DFT results

We ran DFT (r2SCAN) on tetragonal Al$_{2}$Co$_{3}$Ti in P4/mmm (remark: another spin order may be lower) and found that its magnetic moment is 1.34 μB/formula unit.
We ran vdW-DF-cx on NdRuBr in P-3m1 (remark: 4f moments left out) and found that its magnetic moment per formula unit is 0.00 μB.
We ran hybrid DFT (HSE06) on Ca2VO3 in Immm and found that its net magnetic moment is 0.00 μB per formula unit.
We ran DFT (r2SCAN) on MgAl2SnN4 in Pmn21 and found that its total magnetic moment per formula unit is 0.00 μB.
When trigonal CaSb$_{2}$O$_{6}$ in P321 is calculated with DFT (r2SCAN), the magnetic moment is 0.00 μB per formula unit.
When monoclinic ZrVS$_{2}$Se$_{2}$ in C2/m is calculated with PBEsol+SOC (remark: another spin order may be lower), the magnetic moment per formula unit is 1.06 μB.
We ran PW91 on EuFe2As2 in I4/mmm (remark: other calculations of this phase find no net moment) and found that its total spin moment is 6.87 μB/formula unit.
When LaY2Co in Cmcm is calculated with DFT (r2SCAN), the magnetic moment is 0.00 μB/formula unit.
When tetragonal Ni$_{2}$CoFe in P4/mmm is calculated with DFT (r2SCAN), the magnetic moment is 5.98 μB per formula unit.
We ran DFT (r2SCAN) on orthorhombic NiCo$_{3}$Y$_{6}$ in Pmn2$_{1}$ and found that its magnetic moment is 0.00 μB per formula unit.
When cubic La$_{3}$PI$_{3}$ in I4$_{1}$32 is calculated with r2SCAN+rVV10, the net moment is 0.00 μB/formula unit.
We ran DFT (r2SCAN) on cubic Ni$_{3}$Ta in Pm$\bar{3}$m and found that its magnetic moment is 0.78 μB/formula unit.
We ran DFT-PBE on rhombohedral IrFe$_{2}$CrTi$_{4}$ in R3m and found that its total magnetic moment is 0.38 μB per formula unit.
We ran DFT (r2SCAN) on tetragonal Ir$_{3}$Ti$_{4}$ in I4/mmm (remark: the magnetic order is undecided) and found that its total magnetic moment per formula unit is 0.68 μB.
When orthorhombic PdNi$_{3}$ in Fmmm is calculated with DFT (r2SCAN) (remark: another spin order may be lower), the total spin moment is 2.71 μB per formula unit.
When rhombohedral BiSbTeSe$_{2}$ in R3m is calculated with DFT (r2SCAN), the net magnetic moment is 0.00 μB/formula unit.